First-principles data

KSnTa2O6 (space group Fm-3m) by MS2 -> cell volume (Z = 4) 515.6 Å³, volume per atom 12.89 Å³
Hg3In2As4Se12 (space group P-42c) by r2SCAN+rVV10 -> cell volume (Z = 2) 1299 Å³, volume per atom 30.92 Å³
HgMo<sub>3</sub>Te<sub>3</sub> (space group #176) by BEEF-vdW -> cell volume (14 atoms) 479.8 Å³, volume per atom 34.27 Å³
Cd<sub>4</sub>ZnSe<sub>5</sub> (space group #119) by PET-MAD-S 1.6 (machine-learned potential) -> cell volume (20 atoms) 550.6 Å³
TlLuZr<sub>3</sub>S<sub>8</sub> (space group #8) by r2SCAN+rVV10 -> cell volume 620.9 Å³, number of atoms in the cell 26
AgSb<sub>2</sub>Te<sub>4</sub> (space group #166) by r2SCAN+D3(BJ) -> cell volume (hexagonal axes, 21 atoms) 624.5 Å³
KGaS<sub>2</sub> (potassium thiogallate) (space group #140) by HISS -> cell volume 370.4 Å³, number of formula units Z 4
CdHg2ZnSTe3 (space group Amm2) by HSE06 -> cell volume 499.4 Å³, number of formula units Z 2
Ba2F5 (space group Ibam) by HSE06 -> cell volume 478.9 Å³, number of atoms in the cell 28
CaPdAlGe (space group R3m) by r2SCAN+D3(BJ)-ATM -> cell volume (hexagonal axes, Z = 3) 246.0 Å³
AgAl<sub>5</sub> (space group #194) by r2SCAN -> cell volume 193.9 Å³, number of formula units Z 2, volume per atom 16.16 Å³
La2Sn2O5 (space group P-4m2) by r2SCAN+rVV10 -> cell volume (Z = 1) 162.6 Å³
Co5Al4 (space group I4/mmm) by PBEsol -> cell volume 211.9 Å³, number of atoms in the cell 18
Mn<sub>3</sub>Fe<sub>2</sub>Si<sub>3</sub> (space group #193) by r2SCAN -> cell volume (16 atoms) 194.9 Å³, volume per atom 12.18 Å³
KBaHgBi (space group F-43m) by HSE06 -> cell volume 602.7 Å³, number of formula units Z 4, volume per atom 37.67 Å³
Tl<sub>3</sub>MoCl<sub>5</sub> (space group #63) by r2SCAN+U+rVV10 -> cell volume (Z = 4) 1007 Å³
YNi<sub>2</sub>In (space group #51) by r2SCAN+rVV10 -> cell volume 139.2 Å³, number of formula units Z 2
MoRe<sub>3</sub>Te<sub>2</sub>Se<sub>4</sub>S<sub>2</sub> (space group #1) by r2SCAN -> cell volume 273.2 Å³, number of atoms in the cell 12
Hf<sub>2</sub>Zr<sub>2</sub>SnSe<sub>10</sub> (space group #166) by PBEsol -> cell volume (hexagonal axes) 1033 Å³, number of formula units Z 3
MgSc2N (space group R-3m) by optB86b-vdW -> cell volume (hexagonal axes, Z = 3) 209.5 Å³, volume per atom 17.46 Å³
TaNbAsP (space group #8) by PBEsol -> cell volume 260.7 Å³, number of formula units Z 4
Ba<sub>2</sub>Ca<sub>3</sub>Ge (space group #166) by HSE06 -> cell volume (hexagonal axes) 743.8 Å³, number of atoms in the cell 18, volume per atom 41.32 Å³
TiCu<sub>2</sub>Ag<sub>6</sub> (space group #71) by PBEsol -> cell volume (Z = 2) 279.3 Å³
EuRhSi<sub>3</sub> (space group #107) by MACE-MPA-0 (machine-learned potential) -> cell volume (10 atoms) 178.3 Å³
NbMo (space group #65) by PBEsol -> cell volume 65.10 Å³, number of atoms in the cell 4
devitrite (Na<sub>2</sub>Ca<sub>3</sub>Si<sub>6</sub>O<sub>16</sub>) by r2SCAN -> cell volume (54 atoms) 716.6 Å³, volume per atom 13.27 Å³
TaTi<sub>4</sub>C<sub>5</sub> (space group #166) by PET-MAD-S 1.6 (machine-learned potential) -> cell volume (hexagonal axes, 30 atoms) 312.3 Å³, volume per atom 10.41 Å³
Sr<sub>2</sub>Pt<sub>2</sub>Cd (space group #71) by r2SCAN -> cell volume 249.0 Å³, number of atoms in the cell 10
FeCo<sub>4</sub> (space group #71) by PBE -> cell volume 111.6 Å³, number of formula units Z 2
Tl<sub>4</sub>PoSe<sub>5</sub> (space group #87) by r2SCAN+rVV10 -> cell volume (20 atoms) 557.8 Å³
Cu<sub>4</sub>CdZnO<sub>8</sub> (space group #216) by r2SCAN -> cell volume (56 atoms) 598.1 Å³
Sr<sub>4</sub>InO<sub>5</sub> (space group #79) by r2SCAN -> cell volume 336.0 Å³, number of formula units Z 2, volume per atom 16.80 Å³